Within PET-OMAD-S (machine-learned potential), fluorite PbF₂ is found to have a cell volume V (12 atoms) of 205.3 Å³.

CoMo (space group Pm3̄m, No. 221) was studied in DFT (r2SCAN), where its cell volume V (Z = 1) equals 26.99 Å³.

MnCoTe (space group F4̄3m, No. 216) was studied in MACE-MPA-0 (machine-learned potential), where its cell volume V (12 atoms) equals 204.3 Å³ and its volume per atom equals 17.02 Å³.

WHfO₄ (space group Cmmm, No. 65) was studied in PET-OMAD-S (machine-learned potential), where its cell volume V equals 141.8 Å³ and its number of atoms in the cell equals 12.

Within PBEsol+D3, LaAg₅ (space group F4̄3m, No. 216) is found to have a cell volume V of 459.9 Å³, a number of formula units Z of 4 and a volume per atom of 19.16 Å³.

Hf₃ZrO₈ (space group P4̄m2, No. 115) was studied in DFT (LDA), where its cell volume V (12 atoms) equals 127.1 Å³.

Hf₂ZrGeO₈ (space group P2/m, No. 10) was studied in DFT-PBEsol, where its cell volume V (Z = 1) equals 140.7 Å³.

Within DFT-PBEsol, Mg3PbH2 (space group Cmcm) is found to have a cell volume V (Z = 4) of 383.6 Å³.

Within DFT (r2SCAN), TiNb₇ (space group I4/mmm, No. 139) is found to have a cell volume V of 286.4 Å³, a number of atoms in the cell of 16 and a volume per atom of 17.90 Å³.

HfZr4Ag (space group P4/mmm) was studied in DFT (r2SCAN), where its cell volume V equals 132.2 Å³ and its number of formula units Z equals 1.

CaY₂AlN (space group P4/mmm, No. 123) was studied in DFT (r2SCAN), where its cell volume V (5 atoms) equals 110.4 Å³.

HfMo₂CN₂ (space group P3̄m1, No. 164) was studied in DFT-PBEsol, where its cell volume V equals 62.74 Å³ and its number of formula units Z equals 1.

NaSbTe2 (space group Fdd2) was studied in DFT (r2SCAN), where its cell volume V (Z = 8) equals 1045 Å³ and its volume per atom equals 32.65 Å³.

Within PET-MAD-S 1.6 (machine-learned potential), Hf₄Zn (space group Fmmm, No. 69) is found to have a cell volume V (20 atoms) of 413.2 Å³.

Within DFT-PBEsol, HfZr₂SiO₈ (space group I4̄2m, No. 121) is found to have a cell volume V of 253.5 Å³ and a number of formula units Z of 2.

Within DFT-PBEsol, Ti₃V₃MoCo (space group R3̄, No. 148) is found to have a cell volume V (hexagonal axes, Z = 6) of 671.7 Å³.

chalcopyrite CuInS₂ was studied in DFT-PBE, where its cell volume V equals 349.9 Å³ and its number of atoms in the cell equals 16.

Na₂NiInF₇ (space group Imma, No. 74) was studied in DFT (r2SCAN), where its cell volume V equals 583.9 Å³ and its number of atoms in the cell equals 44.

NaAg₂NbTe₄ (space group Fmm2, No. 42) was studied in DFT (LDA), where its cell volume V (Z = 4) equals 1039 Å³ and its volume per atom equals 32.47 Å³.

Within DFT (r2SCAN), Ag₂Zn₃Al₄ (space group P3m1, No. 156) is found to have a cell volume V of 143.9 Å³ and a number of formula units Z of 1.

AlSiCN (space group P3m1, No. 156) was studied in DFT-PBEsol, where its cell volume V (4 atoms) equals 41.66 Å³.

Within SevenNet-0 (machine-learned potential), Sr2BiI (space group Imma) is found to have a cell volume V of 1262 Å³ and a number of formula units Z of 8.

Within DFT-PBEsol, Sc₃Au₂Al₃Zn (space group Cm, No. 8) is found to have a cell volume V of 318.1 Å³, a number of atoms in the cell of 18 and a volume per atom of 17.67 Å³.

Within DFT-PBEsol, La₄O₃Se₃ (space group P2/m, No. 10) is found to have a cell volume V (Z = 1) of 224.9 Å³ and a volume per atom of 22.49 Å³.